{"formula": "Sr5Ta4O15", "sg": "P-3c1", "xc": "DFT-r2SCAN", "position of the strongest infrared absorption band [cm-1]": 205, "integrated IR intensity (strongest peak) [km/mol]": 3932, "ΣI_IR [km/mol]": 27388, "largest ωLO among the polar modes [cm-1]": 876}
{"formula": "Y3FeO6", "sg": "Cmc2_1", "xc": "r2SCAN+U and HSE06", "position of the strongest infrared absorption band [cm-1]": 319, "integrated IR intensity (strongest peak) [km/mol]": 1250, "ΣI_IR [km/mol]": 7926, "largest ωLO among the polar modes [cm-1]": 694}
{"formula": "Pr2NiO4", "sg": "I4/mmm", "xc": "r2SCAN+U and HSE06", "position of the strongest infrared absorption band [cm-1]": 284, "integrated IR intensity (strongest peak) [km/mol]": 2041, "ΣI_IR [km/mol]": 5350, "largest ωLO among the polar modes [cm-1]": 743}
{"formula": "PbZrO4", "sg": "I4_1/a", "xc": "DFT-r2SCAN", "position of the strongest infrared absorption band [cm-1]": 394, "integrated IR intensity (strongest peak) [km/mol]": 1701, "ΣI_IR [km/mol]": 6310, "largest ωLO among the polar modes [cm-1]": 657}
{"formula": "Al5C3N", "sg": "P6_3/mmc", "xc": "DFT-r2SCAN", "position of the strongest infrared absorption band [cm-1]": 759, "integrated IR intensity (strongest peak) [km/mol]": 3545, "ΣI_IR [km/mol]": 13555, "largest ωLO among the polar modes [cm-1]": 893}
{"formula": "CuMnGaS3", "sg": "Cm", "xc": "r2SCAN and HSE06", "position of the strongest infrared absorption band [cm-1]": 300, "integrated IR intensity (strongest peak) [km/mol]": 318, "ΣI_IR [km/mol]": 1457, "largest ωLO among the polar modes [cm-1]": 398}
{"formula": "ZrOSCl6", "sg": "P21/c", "xc": "r2SCAN+rVV10 and r2SCAN", "position of the strongest infrared absorption band [cm-1]": 1137, "integrated IR intensity (strongest peak) [km/mol]": 630, "ΣI_IR [km/mol]": 2876, "largest ωLO among the polar modes [cm-1]": 1157}
{"formula": "NbOI2", "sg": "C2", "xc": "r2SCAN+rVV10 and r2SCAN", "position of the strongest infrared absorption band [cm-1]": 463, "integrated IR intensity (strongest peak) [km/mol]": 4605, "ΣI_IR [km/mol]": 5140, "largest ωLO among the polar modes [cm-1]": 742}
{"formula": "GaZrF5", "sg": "P2_1/c", "xc": "DFT-r2SCAN", "position of the strongest infrared absorption band [cm-1]": 418, "integrated IR intensity (strongest peak) [km/mol]": 667, "ΣI_IR [km/mol]": 3063, "largest ωLO among the polar modes [cm-1]": 593}
{"formula": "Cs2In2(Te4O10)(TeO3)2", "sg": "P-1", "xc": "DFT-r2SCAN", "position of the strongest infrared absorption band [cm-1]": 694, "integrated IR intensity (strongest peak) [km/mol]": 1904, "ΣI_IR [km/mol]": 15266, "largest ωLO among the polar modes [cm-1]": 789}
{"formula": "CrPSeS3", "sg": "C2/m", "xc": "r2SCAN+rVV10 and PBEsol+U", "position of the strongest infrared absorption band [cm-1]": 480, "integrated IR intensity (strongest peak) [km/mol]": 456, "ΣI_IR [km/mol]": 1766, "largest ωLO among the polar modes [cm-1]": 615}
{"formula": "SrCaTi2Ge2O10", "sg": "P2_1", "xc": "DFT-r2SCAN", "position of the strongest infrared absorption band [cm-1]": 274, "integrated IR intensity (strongest peak) [km/mol]": 2079, "ΣI_IR [km/mol]": 20737, "largest ωLO among the polar modes [cm-1]": 886}
{"formula": "NaBN2H6", "sg": "P21/c", "xc": "DFT-r2SCAN", "position of the strongest infrared absorption band [cm-1]": 2320, "integrated IR intensity (strongest peak) [km/mol]": 527, "ΣI_IR [km/mol]": 3169, "largest ωLO among the polar modes [cm-1]": 3490}
{"formula": "Sr5O(AsO4)3", "sg": "P63/m", "xc": "r2SCAN and HSE06", "position of the strongest infrared absorption band [cm-1]": 803, "integrated IR intensity (strongest peak) [km/mol]": 2522, "ΣI_IR [km/mol]": 9594, "largest ωLO among the polar modes [cm-1]": 875}
{"formula": "Ag3FeV2O8", "sg": "C2/c", "xc": "r2SCAN+U and HSE06", "position of the strongest infrared absorption band [cm-1]": 780, "integrated IR intensity (strongest peak) [km/mol]": 2875, "ΣI_IR [km/mol]": 13859, "largest ωLO among the polar modes [cm-1]": 913}
{"formula": "Ba2(H2PO3)2(C2O4)", "sg": "C2/c", "xc": "r2SCAN+rVV10 and r2SCAN", "position of the strongest infrared absorption band [cm-1]": 2891, "integrated IR intensity (strongest peak) [km/mol]": 4348, "ΣI_IR [km/mol]": 15382, "largest ωLO among the polar modes [cm-1]": 2960}